DFT results

| Crystal | Symmetry | Case | Functional | Result |
|---|---|---|---|---|
| Fe5B3 | I4/mcm | - | DFT (r2SCAN) | ΔV_ZP/V_static 0.73 % of volume; average atomic volume at room temperature 9.06 Å³/atom; density at room temperature 7.14 g/cm^3; static bulk modulus 223 GPa; bulk modulus at 0 K 217 GPa; bulk modulus at room temperature 214 GPa |
| barium hexahydroxocuprate(II) | P21/c | (010) surface plane, terminated by H over half a plane of O4H2 and BaH | DFT (r2SCAN) | offset of occupied surface levels above the VB edge 0.17 eV; average surface stress (f_xx + f_yy)/2 (positive in tension) -0.1 N/m |
| magnesium molybdate | C2/c | mobile electrons | r2SCAN with spin–orbit coupling | S at carrier concentration 1e+18 cm⁻³ and T = 900 K -756 uV/K; S at carrier concentration 1e+19 cm⁻³ and T = 900 K -558 uV/K; S at carrier concentration 1e+20 cm⁻³ and T = 900 K -360 uV/K; S at carrier concentration 1e+21 cm⁻³ and T = 900 K -170 uV/K |
| Ta2CTe2 | P-3m1 | - | r2SCAN+rVV10 | spectral position of the reflectivity minimum 560 nm; reflectance at the local minimum of the reflection spectrum 35 % |